We ran DFT (r2SCAN) on Ba2InGaO5 [Cmc21] and found that its unit-cell volume (Z = 4) is 572.8 Å³.